We ran r2SCAN meta-GGA on tetragonal ZnRuSrP [No. 129] and found that its conventional cell volume (Z = 2) is 176.8 Å³ and its volume per atom is 22.10 Å³.
We ran HSE06 hybrid DFT on CdTe [P63/mmc] and found that its unit cell volume is 113.5 Å³ and its number of formula units Z is 2.